monoclinic RuO(PO4) (C2/c, monoclinic); DFT-r2SCAN; elastic modulus c46 -6.0 GPa
hexagonal gadolinium trihydride (GdH3) (P6_3/mmc, hexagonal); DFT-r2SCAN; elastic modulus c11 195 GPa; elastic modulus c12 59.1 GPa; elastic modulus c13 19.9 GPa; elastic modulus c33 173 GPa; elastic modulus c44 37.1 GPa
PtAg4Au (C2/m); DFT-r2SCAN; elastic modulus c44 50.2 GPa; elastic modulus c55 31.8 GPa; elastic modulus c66 50.4 GPa; elastic modulus c15 19.7 GPa; elastic modulus c25 -1.8 GPa; elastic modulus c35 -21.2 GPa
trigonal Ba2AlV2F11 (P3_2, trigonal); r²SCAN+U; elastic modulus c15 2.7 GPa
rhombohedral AgAsO3 (R-3, rhombohedral); DFT-r2SCAN; elastic modulus c15 2.9 GPa
cubic AuRh2Se4 (Fd-3m, cubic); DFT-r2SCAN; elastic modulus c11 131 GPa; elastic modulus c12 88.3 GPa; elastic modulus c44 20.0 GPa
monoclinic Nb3O7F (Cm, monoclinic); DFT-r2SCAN; elastic modulus c11 400 GPa; elastic modulus c12 159 GPa; elastic modulus c13 68.1 GPa; elastic modulus c22 384 GPa; elastic modulus c23 74.3 GPa; elastic modulus c33 274 GPa
Ca5Pd4Au (P4/mmm); DFT-r2SCAN; elastic modulus c11 93.4 GPa; elastic modulus c12 45.9 GPa; elastic modulus c13 42.3 GPa; elastic modulus c33 92.3 GPa; elastic modulus c44 26.8 GPa; elastic modulus c66 26.0 GPa
triclinic Co2Ti3Sb(PO4)6 (P1, triclinic); r²SCAN+U; elastic modulus c44 44.8 GPa; elastic modulus c55 44.9 GPa; elastic modulus c66 48.8 GPa; elastic modulus c14 3.0 GPa; elastic modulus c15 -5.5 GPa; elastic modulus c16 -5.6 GPa
monoclinic Ba8As3P2 (P2/m, monoclinic); r²SCAN+rVV10; elastic modulus c44 15.3 GPa; elastic modulus c55 16.1 GPa; elastic modulus c66 7.2 GPa; elastic modulus c15 -3.4 GPa; elastic modulus c25 4.6 GPa; elastic modulus c35 1.4 GPa
monoclinic BaLa4Se5 (C2/m, monoclinic); r²SCAN+rVV10; elastic modulus c44 29.4 GPa; elastic modulus c55 43.8 GPa; elastic modulus c66 64.7 GPa; elastic modulus c15 -10.5 GPa; elastic modulus c25 -21.4 GPa; elastic modulus c35 29.5 GPa
cubic La3ZrO (Pm-3m, cubic); r²SCAN+rVV10; elastic modulus c11 99.7 GPa; elastic modulus c12 49.2 GPa; elastic modulus c44 34.5 GPa
orthorhombic Sr3Ni4Ge4 (Immm, orthorhombic); DFT-r2SCAN; elastic modulus c11 148 GPa; elastic modulus c12 42.4 GPa; elastic modulus c13 65.2 GPa; elastic modulus c22 116 GPa; elastic modulus c23 53.3 GPa; elastic modulus c33 144 GPa
orthorhombic Y3Au4Zn2 (Amm2, orthorhombic); DFT-r2SCAN; elastic modulus c44 32.6 GPa; elastic modulus c55 37.5 GPa; elastic modulus c66 39.2 GPa
triclinic Gd3NbO7 (P-1, triclinic); DFT-r2SCAN; elastic modulus c11 279 GPa; elastic modulus c12 112 GPa; elastic modulus c13 118 GPa; elastic modulus c22 239 GPa; elastic modulus c23 98.8 GPa; elastic modulus c33 289 GPa
monoclinic Mn3NbO8 (Cc, monoclinic); r²SCAN+U; elastic modulus c11 214 GPa; elastic modulus c12 99.9 GPa; elastic modulus c13 81.9 GPa; elastic modulus c22 238 GPa; elastic modulus c23 74.3 GPa; elastic modulus c33 196 GPa
monoclinic potassium dodecafluoro-closo-dodecaborate (K2B12F12) (C2/c, monoclinic); DFT-r2SCAN; elastic modulus c44 5.7 GPa; elastic modulus c55 8.8 GPa; elastic modulus c66 8.8 GPa; elastic modulus c15 -3.4 GPa; elastic modulus c25 -2.1 GPa; elastic modulus c35 -5.1 GPa
SrMgAu (Pnma); DFT-r2SCAN; elastic modulus c44 25.7 GPa; elastic modulus c55 16.2 GPa; elastic modulus c66 23.5 GPa
PdAuBi (Cmcm); DFT-r2SCAN; elastic modulus c11 117 GPa; elastic modulus c12 105 GPa; elastic modulus c13 89.3 GPa; elastic modulus c22 98.9 GPa; elastic modulus c23 82.2 GPa; elastic modulus c33 197 GPa
Ca2GaBiAs (P21/m); r²SCAN+rVV10; elastic modulus c11 44.2 GPa; elastic modulus c12 24.3 GPa; elastic modulus c13 28.6 GPa; elastic modulus c22 83.1 GPa; elastic modulus c23 21.4 GPa; elastic modulus c33 54.2 GPa
cubic RhInSb (F-43m, cubic); DFT-r2SCAN; elastic modulus c11 160 GPa; elastic modulus c12 89.5 GPa; elastic modulus c44 28.0 GPa
Ag2Zn7Ga2 (C2/m); DFT-r2SCAN; elastic modulus c46 -2.1 GPa
orthorhombic V5Zn (Cmmm, orthorhombic); DFT-r2SCAN; elastic modulus c11 193 GPa; elastic modulus c12 77.4 GPa; elastic modulus c13 127 GPa; elastic modulus c22 196 GPa; elastic modulus c23 97.7 GPa; elastic modulus c33 194 GPa
C26H32N2O8 (P-1); r²SCAN+rVV10; elastic modulus c24 -0.5 GPa; elastic modulus c25 0.9 GPa; elastic modulus c26 -2.0 GPa; elastic modulus c34 3.8 GPa; elastic modulus c35 0.9 GPa; elastic modulus c36 2.7 GPa
monoclinic SbNSe (P2_1/c, monoclinic); r²SCAN+rVV10; elastic modulus c46 -1.9 GPa
orthorhombic HgSnS (Cmcm, orthorhombic); r²SCAN+rVV10; elastic modulus c44 5.6 GPa; elastic modulus c55 11.0 GPa; elastic modulus c66 18.4 GPa
monoclinic Ca2Ir2Zn3Sn (Cm, monoclinic); DFT-r2SCAN; elastic modulus c11 86.0 GPa; elastic modulus c12 32.3 GPa; elastic modulus c13 31.5 GPa; elastic modulus c22 118 GPa; elastic modulus c23 75.6 GPa; elastic modulus c33 87.9 GPa
triclinic CaBiO(PO4) (P-1, triclinic); DFT-r2SCAN; elastic modulus c24 9.7 GPa; elastic modulus c25 10.9 GPa; elastic modulus c26 -9.1 GPa; elastic modulus c34 -7.4 GPa; elastic modulus c35 -25.8 GPa; elastic modulus c36 18.2 GPa
Ba2MgIn2Sb4 (C2/m); r²SCAN+rVV10; elastic modulus c44 20.4 GPa; elastic modulus c55 26.7 GPa; elastic modulus c66 25.7 GPa; elastic modulus c15 0.9 GPa; elastic modulus c25 -3.9 GPa; elastic modulus c35 0.3 GPa
K4Bi2O5 (P-1); DFT-r2SCAN; elastic modulus c11 40.7 GPa; elastic modulus c12 18.8 GPa; elastic modulus c13 20.1 GPa; elastic modulus c22 66.1 GPa; elastic modulus c23 23.3 GPa; elastic modulus c33 61.1 GPa
Y2Mo4O15 (P21/c); DFT-r2SCAN; elastic modulus c46 -5.5 GPa
monoclinic PdPt5Se12 (C2/m, monoclinic); r²SCAN+rVV10; elastic modulus c44 14.8 GPa; elastic modulus c55 14.5 GPa; elastic modulus c66 48.9 GPa; elastic modulus c15 5.8 GPa; elastic modulus c25 -5.9 GPa; elastic modulus c35 -0.1 GPa